## Ag$_4$AlGa$_3$Te$_8$ (C2)
N12-SX results
theoretical VBM–CBM gap: 1.3 eV